DFT results

[r2SCAN] Zr4RhPt (I422): colour CIELAB (L*) = 81, colour CIELAB (a*) = 0.00, colour CIELAB (b*) = 4, colour CIELAB (C*) = 4
[HSE06] Mn2VSbO6 (P2_1/c, monoclinic): sizes of the largest moments within atomic spheres (Mn) = 4.21 μB, sizes of the largest moments within atomic spheres (V) = 1.53 μB